DFT results

crystal	symmetry	method	plasma frequency [eV]	rms Fermi velocity [×10⁵ m/s]	resistivity times mean free path [×10⁻¹⁶ Ω m²]	lowest plasma frequency [eV]	highest plasma frequency [eV]	resistivity times mean free path along best axis [×10⁻¹⁶ Ω m²]
NbRu3P2	Pmc21	r2SCAN meta-GGA	2.02	1.93	24.9	1.29	2.45	18.6
SrPtAl3	Pnma	r2SCAN meta-GGA	3.54	5.42	22.8	2.71	4.49	15.1
SrRhAl4Si2	P4/mmm	r2SCAN meta-GGA	3.49	6.49	28.1	2.82	3.78	24.2
HfFeGe2	P4/nmm	r2SCAN meta-GGA	3.12	3.99	22.2	1.29	3.71	16.0